Calculated properties

We ran r2SCAN meta-GGA on Co2Cu (P-3m1) and found that its Co 3d contribution to N(E_F) in states per eV per Co atom is 0.53 and its Cu 3d contribution to N(E_F) in states per eV per Cu atom is 0.13.

We ran r2SCAN meta-GGA on monoclinic Pd7Mn3 (C2/m) and found that its density ρ is 10.17 g/cm3, its E_hull (compound itself excluded from the hull) is 8 meV/atom, its crystal binding energy relative to isolated atoms is 4.25 eV/atom and its electronic DOS g(E_F) is 0.51 per eV per atom.